DFT results

## spinel tin nitride, substitutional Sb impurity at the Sn site, 16d site (0.5, 0.5, 0.5)
r2SCAN with HSE06 band edges results
charge-state transition level (0/+1) under the CBM: 0.01 eV

## triclinic SrWON2 [P1], substitutional Mn impurity at the W site, site at 0.1 0.16 0.61, multiplicity 1, Wyckoff letter a
r2SCAN with HSE06 band edges results
remark: further charges may be stable
charge-state transition level (-1/+1) under the CBM: 1.00 eV
charge-state transition level (-2/-1) referenced to the VBM: 0.63 eV
charge-state transition level (-2/-1) under the CBM: 0.78 eV

## monoclinic Zn3Mo2O9 [P21/m], substitutional N impurity at the O site, atomic position 2e: 0.34, 0.25, 0.74
r2SCAN with HSE06 band edges results
charge-state transition level (+2/+3) under the CBM: 4.43 eV
charge-state transition level (-1/0) referenced to the VBM: 1.63 eV
charge-state transition level (-1/0) under the CBM: 2.86 eV

## zincblende indium phosphide [F-43m], substitutional Se impurity at the P site
DD-RSH-CAM results
remark: further charges may be stable
charge-state transition level (0/+1) under the CBM: 0.00 eV
experiment: InP (F-43m): defect level below the conduction band 7 meV (for Se, donor)

## trigonal AlSnSbO6 [P-31c], substitutional N impurity at the O site
DFT-HSE06 results
charge-state transition level (+2/+3) under the CBM: 3.35 eV
charge-state transition level (+1/+2) referenced to the VBM: 1.23 eV
charge-state transition level (+1/+2) under the CBM: 2.33 eV
charge-state transition level (0/+1) referenced to the VBM: 1.32 eV
charge-state transition level (0/+1) under the CBM: 2.24 eV

## orthorhombic TlTaS3 [Pnma], substitutional F impurity at the S site, 4c position, (x, y, z) = (0.25, 0.25, 0.79)
r2SCAN with HSE06 band edges results
charge-state transition level (0/+1) under the CBM: 0.00 eV

## rhombohedral Bi3SbTe6 [R-3m], substitutional Br impurity at the Te site, site at 0 0 0, multiplicity 3, Wyckoff letter a
DFT-HSE06 results
remark: further charges may be stable
charge-state transition level (0/+1) under the CBM: 0.00 eV

## DyOF [R-3m], Dy vacancy
r2SCAN with HSE06 band edges results
remark: 4f levels left out
charge-state transition level (+2/+3) under the CBM: 6.07 eV
charge-state transition level (+1/+2) referenced to the VBM: 1.02 eV
charge-state transition level (+1/+2) under the CBM: 5.64 eV
charge-state transition level (0/+1) referenced to the VBM: 1.84 eV
charge-state transition level (0/+1) under the CBM: 4.82 eV